crystal & space group & method & result \\
\hline
BaSrZrTiO$_6$ & F$\bar{4}$3m & WC & unit cell volume 529.3 Å³; number of atoms in the cell 40 \\
GeSb$_2$S$_4$ & I$\bar{4}$m2 & PET-OMAD-S (machine-learned potential) & unit cell volume 313.4 Å³; number of atoms in the cell 14 \\
YAgSe$_2$ & P$\bar{3}$m1 & HSE06 & conventional cell volume 96.96 Å³; number of formula units Z 1; volume per atom 24.24 Å³ \\
Ir$_2$PdGa$_3$ & P4/mmm & MACE-MPA-0 (machine-learned potential) & unit cell volume (Z = 1) 86.54 Å³ \\
Pt$_2$Ru$_2$GeSi$_3$ & Pm & MACE-MPA-0 (machine-learned potential) & volume of the unit cell 119.2 Å³; number of formula units Z 1; volume per atom 14.90 Å³ \\
HfZr$_2$TiS$_6$O$_2$ & C2 & rMS-RPBEl & unit-cell volume 551.0 Å³; number of formula units Z 2; volume per atom 22.96 Å³ \\
vanadium diphosphide & C2/m & r2SCAN & cell volume (12 atoms) 163.4 Å³ \\
LiSr$_2$IO$_6$ & Fm$\bar{3}$m & r2SCAN & cell volume (Z = 4) 493.2 Å³; volume per atom 12.33 Å³ \\
SrCeH4 & P4/mmm & PBEsol & conventional cell volume 86.28 Å³; number of atoms in the cell 6; volume per atom 14.38 Å³ \\
indium(III) hydroxide & R$\bar{3}$ & vdW-DF3-opt2 & volume of the conventional unit cell (hexagonal axes, Z = 12) 761.0 Å³ \\
Mg2CdCaTe4 & Cm & PBEsol & volume of the unit cell (Z = 2) 574.4 Å³ \\
Zn$_4$Te$_3$S & P$\bar{4}$3m & PBE & unit cell volume 218.3 Å³; number of formula units Z 1; volume per atom 27.29 Å³ \\
ScRuGa$_5$ & P4/mmm & HSE06 & unit cell volume (Z = 1) 118.8 Å³ \\
Sr$_5$Ca$_3$Si$_4$ & Pm & r2SCAN & cell volume 372.0 Å³; number of formula units Z 1 \\
Mg$_2$YCSb & P4/mmm & r2SCAN & unit cell volume (5 atoms) 97.85 Å³ \\
BaZrV$_2$O$_8$ & P$\bar{3}$m1 & r2SCAN & unit-cell volume (12 atoms) 200.8 Å³; volume per atom 16.74 Å³ \\
Na$_2$LaYTe$_4$ & P2/m & r2SCAN & cell volume 266.1 Å³; number of atoms in the cell 8 \\
Ca$_2$TiSnO$_6$ & Pmm2 & MACE-MPA-0 (machine-learned potential) & conventional cell volume (10 atoms) 130.8 Å³ \\
In$_5$BAs$_6$ & Pm & r2SCAN & unit cell volume (12 atoms) 309.1 Å³ \\
SnGe2Si5 & Pmm2 & LDA & cell volume V (8 atoms) 174.8 Å³ \\
CoVRhO$_4$ & Imma & PBE+U & unit cell volume 313.6 Å³; number of formula units Z 4 \\
Mg$_2$Ge$_2$PSb$_3$ & C2 & PBEsol & unit-cell volume 455.8 Å³; number of formula units Z 2 \\
YGaSe2 & R3m & AM05 & cell volume V (hexagonal axes, Z = 3) 306.1 Å³ \\
ZrGe$_3$ & Cmcm & HSE06 & volume of the unit cell (16 atoms) 290.9 Å³; volume per atom 18.18 Å³ \\
NaCuRe$_2$O$_8$ & I$\bar{4}$ & SevenNet-l3i5 (machine-learned potential) & unit-cell volume (24 atoms) 370.0 Å³; volume per atom 15.42 Å³ \\
Zr$_{24}$OsW$_7$N$_{48}$ & Cm & r2SCAN & volume of the conventional unit cell 1997 Å³; number of formula units Z 2 \\
K$_6$O$_2$S & P$\bar{3}$1m & HSE06 & volume of the unit cell (Z = 1) 277.6 Å³ \\
Cu$_3$IrCd$_8$ & Pm$\bar{3}$m & HSE06 & unit cell volume 252.2 Å³; number of formula units Z 1 \\
LaAg$_2$Al$_2$ & I4/mmm & HSEsol & cell volume V 210.3 Å³; number of formula units Z 2 \\
Ti3Pt & Pm-3n & PBEsol & cell volume V 123.3 Å³; number of formula units Z 2 \\
Cs$_2$Cu$_2$ThS$_4$ & Pnnm & HSE06 & volume of the conventional unit cell (18 atoms) 558.5 Å³ \\
Ga$_3$Al$_3$AsP$_5$ & P1 & GFN1-xTB (tight binding) & conventional cell volume 263.8 Å³; number of formula units Z 1 \\